DFT results

At the DFT-r2SCAN level, Ti6O (P-31m) shows a unscreened plasma energy of free electrons of 2.62 eV, a least unscreened plasma energy over polarisations of 2.25 eV, a sunlight absorbed by an opaque piece of 42 %, a daylight through a 10 nm film of 17 % and a mean interband ε2 from 800 to 2500 nm of 38.